Calculated properties

r2SCAN meta-GGA predicts that half-Heusler SnIrTi has a volume of the conventional unit cell of 235.1 Å³ and a number of atoms in the cell of 12. HSE06 hybrid DFT predicts that B20 GaPd has a volume of the conventional unit cell (Z = 4) of 118.4 Å³ and a volume per atom of 14.80 Å³. r2SCAN+U predicts that orthorhombic VCa2O4 in Pbam, #55 has a volume of the conventional unit cell (14 atoms) of 166.5 Å³. BLYP predicts that Nb2C in P-3m1 has a volume of the conventional unit cell (3 atoms) of 44.50 Å³. DFT (PBEsol) predicts that rhombohedral YKCl2Br2 in R3m, #160 has a volume of the conventional unit cell (hexagonal axes, 18 atoms) of 533.9 Å³. AM05 gives rhombohedral AlLaF6 in R-3, #148 a volume of the conventional unit cell (hexagonal axes, 24 atoms) of 423.3 Å³. rev-vdW-DF2 gives monoclinic Sn2Ge2S3Te in Pm, #6 a volume of the conventional unit cell of 199.1 Å³, a number of atoms in the cell of 8 and a volume per atom of 24.89 Å³. MACE-MPA-0 (machine-learned potential) gives L12 Ni3Cr in Pm-3m, #221 a volume of the conventional unit cell of 45.21 Å³ and a number of formula units Z of 1. PET-OMat-S+D3(BJ) (machine-learned potential) predicts that LuGaTe3 in Cmc21 has a volume of the conventional unit cell (20 atoms) of 639.8 Å³. rev-vdW-DF2 predicts that trigonal PbHf2H2 in P-3m1, #164 has a volume of the conventional unit cell of 72.85 Å³, a number of atoms in the cell of 5 and a volume per atom of 14.57 Å³. MACE-MPA-0 (machine-learned potential) predicts that trigonal Ga2AlAs3 in P3m1, #156 has a volume of the conventional unit cell (Z = 1) of 141.3 Å³. PET-OMat-S (machine-learned potential) predicts that NiSi in C2/m has a volume of the conventional unit cell (Z = 4) of 97.46 Å³ and a volume per atom of 12.18 Å³.